{"compound": "C2H9NO6P2", "space_group": "P-1", "system": "electrons", "method": "HSE06+SOC", "600 K Seebeck coefficient when doped to 1e+18 carriers per cubic centimeter [μV K⁻¹]": -548, "600 K Seebeck coefficient when doped to 1e+19 carriers per cubic centimeter [μV K⁻¹]": -352, "600 K Seebeck coefficient when doped to 1e+20 carriers per cubic centimeter [μV K⁻¹]": -166, "600 K Seebeck coefficient when doped to 1e+21 carriers per cubic centimeter [μV K⁻¹]": -42}
{"compound": "YBS₃", "space_group": "#14", "system": "mobile electrons", "method": "HSE06+SOC", "600 K Seebeck coefficient when doped to 1e+18 carriers per cubic centimeter [μV K⁻¹]": -668, "600 K Seebeck coefficient when doped to 1e+19 carriers per cubic centimeter [μV K⁻¹]": -471, "600 K Seebeck coefficient when doped to 1e+20 carriers per cubic centimeter [μV K⁻¹]": -280, "600 K Seebeck coefficient when doped to 1e+21 carriers per cubic centimeter [μV K⁻¹]": -116}
{"compound": "SrO₃", "space_group": "#41", "system": "hole carriers", "method": "r2SCAN+SOC", "600 K Seebeck coefficient when doped to 1e+18 carriers per cubic centimeter [μV K⁻¹]": 686, "600 K Seebeck coefficient when doped to 1e+19 carriers per cubic centimeter [μV K⁻¹]": 488, "600 K Seebeck coefficient when doped to 1e+20 carriers per cubic centimeter [μV K⁻¹]": 293, "600 K Seebeck coefficient when doped to 1e+21 carriers per cubic centimeter [μV K⁻¹]": 122}
{"compound": "zinc silicate", "space_group": "#122", "system": "mobile electrons", "method": "r2SCAN+SOC", "600 K Seebeck coefficient when doped to 1e+18 carriers per cubic centimeter [μV K⁻¹]": -451, "600 K Seebeck coefficient when doped to 1e+19 carriers per cubic centimeter [μV K⁻¹]": -257, "600 K Seebeck coefficient when doped to 1e+20 carriers per cubic centimeter [μV K⁻¹]": -96}
{"compound": "ZnBa₂Si₂O₇", "space_group": "#15", "system": "hole carriers", "method": "HSE06+SOC", "600 K Seebeck coefficient when doped to 1e+18 carriers per cubic centimeter [μV K⁻¹]": 754, "600 K Seebeck coefficient when doped to 1e+19 carriers per cubic centimeter [μV K⁻¹]": 556, "600 K Seebeck coefficient when doped to 1e+20 carriers per cubic centimeter [μV K⁻¹]": 359, "600 K Seebeck coefficient when doped to 1e+21 carriers per cubic centimeter [μV K⁻¹]": 168}
{"compound": "scheelite-type potassium perrhenate", "system": "hole carriers", "method": "r2SCAN+SOC", "remark": "The holes are so heavy that they may hop rather than move in bands, which the calculation assumes", "600 K Seebeck coefficient when doped to 1e+18 carriers per cubic centimeter [μV K⁻¹]": 873, "600 K Seebeck coefficient when doped to 1e+19 carriers per cubic centimeter [μV K⁻¹]": 674, "600 K Seebeck coefficient when doped to 1e+20 carriers per cubic centimeter [μV K⁻¹]": 476, "600 K Seebeck coefficient when doped to 1e+21 carriers per cubic centimeter [μV K⁻¹]": 279}
{"compound": "beta-quartz-type beryllium fluoride", "system": "mobile electrons", "method": "HSE06+SOC", "600 K Seebeck coefficient when doped to 1e+18 carriers per cubic centimeter [μV K⁻¹]": -531, "600 K Seebeck coefficient when doped to 1e+19 carriers per cubic centimeter [μV K⁻¹]": -335, "600 K Seebeck coefficient when doped to 1e+20 carriers per cubic centimeter [μV K⁻¹]": -152}
{"compound": "Ga₃YSrO₇", "space_group": "#35", "system": "mobile electrons", "method": "HSE06+SOC", "600 K Seebeck coefficient when doped to 1e+18 carriers per cubic centimeter [μV K⁻¹]": -464, "600 K Seebeck coefficient when doped to 1e+19 carriers per cubic centimeter [μV K⁻¹]": -270, "600 K Seebeck coefficient when doped to 1e+20 carriers per cubic centimeter [μV K⁻¹]": -104}
{"compound": "pyrochlore Lu2Ti2O7", "space_group": "Fd-3m", "system": "electrons", "method": "r2SCAN+SOC", "600 K Seebeck coefficient when doped to 1e+18 carriers per cubic centimeter [μV K⁻¹]": -687, "600 K Seebeck coefficient when doped to 1e+19 carriers per cubic centimeter [μV K⁻¹]": -489, "600 K Seebeck coefficient when doped to 1e+20 carriers per cubic centimeter [μV K⁻¹]": -302, "600 K Seebeck coefficient when doped to 1e+21 carriers per cubic centimeter [μV K⁻¹]": -158}
{"compound": "Ba4PtTi2O10", "space_group": "Cmce", "system": "electrons", "method": "HSE06+SOC", "600 K Seebeck coefficient when doped to 1e+18 carriers per cubic centimeter [μV K⁻¹]": -697, "600 K Seebeck coefficient when doped to 1e+19 carriers per cubic centimeter [μV K⁻¹]": -498, "600 K Seebeck coefficient when doped to 1e+20 carriers per cubic centimeter [μV K⁻¹]": -301, "600 K Seebeck coefficient when doped to 1e+21 carriers per cubic centimeter [μV K⁻¹]": -115}
{"compound": "sodium thiocyanate", "space_group": "#62", "system": "mobile electrons", "method": "HSE06+SOC", "600 K Seebeck coefficient when doped to 1e+18 carriers per cubic centimeter [μV K⁻¹]": -743, "600 K Seebeck coefficient when doped to 1e+19 carriers per cubic centimeter [μV K⁻¹]": -545, "600 K Seebeck coefficient when doped to 1e+20 carriers per cubic centimeter [μV K⁻¹]": -348, "600 K Seebeck coefficient when doped to 1e+21 carriers per cubic centimeter [μV K⁻¹]": -164}
{"compound": "scandium metaphosphate", "space_group": "#9", "system": "hole carriers", "method": "r2SCAN+SOC", "remark": "The holes are so heavy that they may hop rather than move in bands, which the calculation assumes", "600 K Seebeck coefficient when doped to 1e+18 carriers per cubic centimeter [μV K⁻¹]": 771, "600 K Seebeck coefficient when doped to 1e+19 carriers per cubic centimeter [μV K⁻¹]": 572, "600 K Seebeck coefficient when doped to 1e+20 carriers per cubic centimeter [μV K⁻¹]": 374, "600 K Seebeck coefficient when doped to 1e+21 carriers per cubic centimeter [μV K⁻¹]": 172}
{"compound": "zirconium silicon selenide", "space_group": "#129", "system": "mobile electrons", "method": "HSE06+SOC", "600 K Seebeck coefficient when doped to 1e+18 carriers per cubic centimeter [μV K⁻¹]": 14, "600 K Seebeck coefficient when doped to 1e+19 carriers per cubic centimeter [μV K⁻¹]": 11, "600 K Seebeck coefficient when doped to 1e+21 carriers per cubic centimeter [μV K⁻¹]": -59}
{"compound": "PbZnYb", "space_group": "#186", "system": "mobile electrons", "method": "r2SCAN+SOC", "remark": "The undoped crystal's own electrons and holes change the coefficient by 10 μV/K or more up to 10²¹ per cm³ at 300 K, up to 10²¹ at 600 K and up to 10²¹ at 900 K, and the second set's often at heavier doping and lower temperature too. Those values hang on the overlap, and on giving electrons and holes the same relaxation time. r2SCAN can close a real gap", "600 K Seebeck coefficient when doped to 1e+18 carriers per cubic centimeter [μV K⁻¹]": -69, "600 K Seebeck coefficient when doped to 1e+19 carriers per cubic centimeter [μV K⁻¹]": -69, "600 K Seebeck coefficient when doped to 1e+20 carriers per cubic centimeter [μV K⁻¹]": -68, "600 K Seebeck coefficient when doped to 1e+21 carriers per cubic centimeter [μV K⁻¹]": -59}
{"compound": "V₂Pd₃S₈", "space_group": "#164", "system": "mobile electrons", "method": "r2SCAN+SOC", "remark": "The undoped crystal's own electrons and holes change the coefficient by 10 μV/K or more up to 10¹⁸ per cm³ at 900 K, and the second set's often at heavier doping and lower temperature too. Those values hang on the gap, and on giving electrons and holes the same relaxation time. r2SCAN usually makes a gap too narrow. HSE06 gives these bands a gap of 1.71 eV", "600 K Seebeck coefficient when doped to 1e+18 carriers per cubic centimeter [μV K⁻¹]": -647, "600 K Seebeck coefficient when doped to 1e+19 carriers per cubic centimeter [μV K⁻¹]": -450, "600 K Seebeck coefficient when doped to 1e+20 carriers per cubic centimeter [μV K⁻¹]": -256, "600 K Seebeck coefficient when doped to 1e+21 carriers per cubic centimeter [μV K⁻¹]": -88}
{"compound": "GeSb₂Se₄", "space_group": "#166", "system": "hole carriers", "method": "r2SCAN+SOC", "remark": "The undoped crystal's own electrons and holes change the coefficient by 10 μV/K or more up to 10¹⁹ per cm³ at 600 K and up to 10¹⁹ at 900 K, and the second set's often at heavier doping and lower temperature too. Those values hang on the gap, and on giving electrons and holes the same relaxation time. r2SCAN usually makes a gap too narrow. HSE06 gives these bands a gap of 0.30 eV", "600 K Seebeck coefficient when doped to 1e+18 carriers per cubic centimeter [μV K⁻¹]": 149, "600 K Seebeck coefficient when doped to 1e+19 carriers per cubic centimeter [μV K⁻¹]": 298, "600 K Seebeck coefficient when doped to 1e+20 carriers per cubic centimeter [μV K⁻¹]": 198, "600 K Seebeck coefficient when doped to 1e+21 carriers per cubic centimeter [μV K⁻¹]": 80}
{"compound": "calcium magnesium pyrophosphate", "space_group": "#2", "system": "hole carriers", "method": "HSE06+SOC", "remark": "The holes are so heavy that they may hop rather than move in bands, which the calculation assumes", "600 K Seebeck coefficient when doped to 1e+18 carriers per cubic centimeter [μV K⁻¹]": 775, "600 K Seebeck coefficient when doped to 1e+19 carriers per cubic centimeter [μV K⁻¹]": 576, "600 K Seebeck coefficient when doped to 1e+20 carriers per cubic centimeter [μV K⁻¹]": 377, "600 K Seebeck coefficient when doped to 1e+21 carriers per cubic centimeter [μV K⁻¹]": 172}
{"compound": "2H delafossite silver aluminate", "system": "mobile electrons", "method": "HSE06+SOC", "600 K Seebeck coefficient when doped to 1e+18 carriers per cubic centimeter [μV K⁻¹]": -533, "600 K Seebeck coefficient when doped to 1e+19 carriers per cubic centimeter [μV K⁻¹]": -336, "600 K Seebeck coefficient when doped to 1e+20 carriers per cubic centimeter [μV K⁻¹]": -156}
{"compound": "zinc chromate", "space_group": "#63", "system": "hole carriers", "method": "HSE06+SOC", "600 K Seebeck coefficient when doped to 1e+18 carriers per cubic centimeter [μV K⁻¹]": 650, "600 K Seebeck coefficient when doped to 1e+19 carriers per cubic centimeter [μV K⁻¹]": 452, "600 K Seebeck coefficient when doped to 1e+20 carriers per cubic centimeter [μV K⁻¹]": 263, "600 K Seebeck coefficient when doped to 1e+21 carriers per cubic centimeter [μV K⁻¹]": 132}
{"compound": "SrNaP", "space_group": "#189", "system": "hole carriers", "method": "r2SCAN+SOC", "600 K Seebeck coefficient when doped to 1e+18 carriers per cubic centimeter [μV K⁻¹]": 589, "600 K Seebeck coefficient when doped to 1e+19 carriers per cubic centimeter [μV K⁻¹]": 394, "600 K Seebeck coefficient when doped to 1e+20 carriers per cubic centimeter [μV K⁻¹]": 221, "600 K Seebeck coefficient when doped to 1e+21 carriers per cubic centimeter [μV K⁻¹]": 143}
{"compound": "NbGaF₆", "space_group": "#148", "system": "hole carriers", "method": "HSE06+SOC", "600 K Seebeck coefficient when doped to 1e+18 carriers per cubic centimeter [μV K⁻¹]": 755, "600 K Seebeck coefficient when doped to 1e+19 carriers per cubic centimeter [μV K⁻¹]": 556, "600 K Seebeck coefficient when doped to 1e+20 carriers per cubic centimeter [μV K⁻¹]": 359, "600 K Seebeck coefficient when doped to 1e+21 carriers per cubic centimeter [μV K⁻¹]": 170}
{"compound": "neodymium antimonide", "space_group": "#225", "system": "mobile electrons", "method": "hybrid DFT (HSE06)", "600 K Seebeck coefficient when doped to 1e+18 carriers per cubic centimeter [μV K⁻¹]": -7, "600 K Seebeck coefficient when doped to 1e+19 carriers per cubic centimeter [μV K⁻¹]": -7, "600 K Seebeck coefficient when doped to 1e+20 carriers per cubic centimeter [μV K⁻¹]": -8, "600 K Seebeck coefficient when doped to 1e+21 carriers per cubic centimeter [μV K⁻¹]": -18}
{"compound": "HgAg₂SiTe₃Se", "space_group": "#8", "system": "mobile electrons", "method": "HSE06+SOC", "600 K Seebeck coefficient when doped to 1e+18 carriers per cubic centimeter [μV K⁻¹]": -438, "600 K Seebeck coefficient when doped to 1e+19 carriers per cubic centimeter [μV K⁻¹]": -258, "600 K Seebeck coefficient when doped to 1e+20 carriers per cubic centimeter [μV K⁻¹]": -132}
{"compound": "ordered AlSb₀.₅As₀.₅", "space_group": "#122", "system": "hole carriers", "method": "HSE06+SOC", "600 K Seebeck coefficient when doped to 1e+18 carriers per cubic centimeter [μV K⁻¹]": 575, "600 K Seebeck coefficient when doped to 1e+19 carriers per cubic centimeter [μV K⁻¹]": 379, "600 K Seebeck coefficient when doped to 1e+20 carriers per cubic centimeter [μV K⁻¹]": 199, "600 K Seebeck coefficient when doped to 1e+21 carriers per cubic centimeter [μV K⁻¹]": 78}
{"compound": "KHC₃O₂", "space_group": "#14", "system": "hole carriers", "method": "HSE06+SOC", "remark": "The holes are so heavy that they may hop rather than move in bands, which the calculation assumes", "600 K Seebeck coefficient when doped to 1e+18 carriers per cubic centimeter [μV K⁻¹]": 820, "600 K Seebeck coefficient when doped to 1e+19 carriers per cubic centimeter [μV K⁻¹]": 622, "600 K Seebeck coefficient when doped to 1e+20 carriers per cubic centimeter [μV K⁻¹]": 423, "600 K Seebeck coefficient when doped to 1e+21 carriers per cubic centimeter [μV K⁻¹]": 219}
{"compound": "BiCa₃Sb", "space_group": "#59", "system": "hole carriers", "method": "HSE06+SOC", "600 K Seebeck coefficient when doped to 1e+18 carriers per cubic centimeter [μV K⁻¹]": 476, "600 K Seebeck coefficient when doped to 1e+19 carriers per cubic centimeter [μV K⁻¹]": 284, "600 K Seebeck coefficient when doped to 1e+20 carriers per cubic centimeter [μV K⁻¹]": 125, "600 K Seebeck coefficient when doped to 1e+21 carriers per cubic centimeter [μV K⁻¹]": 36}
{"compound": "Ga₃Sr₃SbSi₂O₁₄", "space_group": "#150", "system": "mobile electrons", "method": "HSE06+SOC", "600 K Seebeck coefficient when doped to 1e+18 carriers per cubic centimeter [μV K⁻¹]": -476, "600 K Seebeck coefficient when doped to 1e+19 carriers per cubic centimeter [μV K⁻¹]": -282, "600 K Seebeck coefficient when doped to 1e+20 carriers per cubic centimeter [μV K⁻¹]": -112}
{"compound": "WNa₆P₄", "space_group": "#186", "system": "mobile electrons", "method": "HSE06+SOC", "600 K Seebeck coefficient when doped to 1e+18 carriers per cubic centimeter [μV K⁻¹]": -719, "600 K Seebeck coefficient when doped to 1e+19 carriers per cubic centimeter [μV K⁻¹]": -520, "600 K Seebeck coefficient when doped to 1e+20 carriers per cubic centimeter [μV K⁻¹]": -323, "600 K Seebeck coefficient when doped to 1e+21 carriers per cubic centimeter [μV K⁻¹]": -134}
{"compound": "rocksalt erbium phosphide", "system": "mobile electrons", "method": "r2SCAN+SOC", "remark": "The undoped crystal's own electrons and holes change the coefficient by 10 μV/K or more up to 10²⁰ per cm³ at 300 K, up to 10²⁰ at 600 K and up to 10²¹ at 900 K, and the second set's often at heavier doping and lower temperature too. Those values hang on the overlap, and on giving electrons and holes the same relaxation time. r2SCAN can close a real gap. In the DFT code and without spin-orbit coupling, HSE06 gives these bands no gap", "600 K Seebeck coefficient when doped to 1e+18 carriers per cubic centimeter [μV K⁻¹]": -9, "600 K Seebeck coefficient when doped to 1e+19 carriers per cubic centimeter [μV K⁻¹]": -9, "600 K Seebeck coefficient when doped to 1e+20 carriers per cubic centimeter [μV K⁻¹]": -12, "600 K Seebeck coefficient when doped to 1e+21 carriers per cubic centimeter [μV K⁻¹]": -25}
{"compound": "Pt₂AgS₄", "space_group": "#10", "system": "hole carriers", "method": "HSE06+SOC", "600 K Seebeck coefficient when doped to 1e+18 carriers per cubic centimeter [μV K⁻¹]": 579, "600 K Seebeck coefficient when doped to 1e+19 carriers per cubic centimeter [μV K⁻¹]": 382, "600 K Seebeck coefficient when doped to 1e+20 carriers per cubic centimeter [μV K⁻¹]": 195, "600 K Seebeck coefficient when doped to 1e+21 carriers per cubic centimeter [μV K⁻¹]": 75}
{"compound": "ScLa₂SbO₇", "space_group": "#74", "system": "hole carriers", "method": "HSE06+SOC", "600 K Seebeck coefficient when doped to 1e+18 carriers per cubic centimeter [μV K⁻¹]": 683, "600 K Seebeck coefficient when doped to 1e+19 carriers per cubic centimeter [μV K⁻¹]": 485, "600 K Seebeck coefficient when doped to 1e+20 carriers per cubic centimeter [μV K⁻¹]": 293, "600 K Seebeck coefficient when doped to 1e+21 carriers per cubic centimeter [μV K⁻¹]": 131}
{"compound": "AuBaSe₃", "space_group": "#11", "system": "hole carriers", "method": "r2SCAN+SOC", "remark": "The undoped crystal's own electrons and holes change the coefficient by 10 μV/K or more up to 10²¹ per cm³ at 300 K, up to 10²¹ at 600 K and up to 10²¹ at 900 K, and the second set's often at heavier doping and lower temperature too. Those values, of which some even have their sign reversed, hang on the overlap, and on giving electrons and holes the same relaxation time. r2SCAN can close a real gap. HSE06 gives these bands no gap", "600 K Seebeck coefficient when doped to 1e+18 carriers per cubic centimeter [μV K⁻¹]": 1, "600 K Seebeck coefficient when doped to 1e+19 carriers per cubic centimeter [μV K⁻¹]": 1, "600 K Seebeck coefficient when doped to 1e+20 carriers per cubic centimeter [μV K⁻¹]": 0, "600 K Seebeck coefficient when doped to 1e+21 carriers per cubic centimeter [μV K⁻¹]": -10}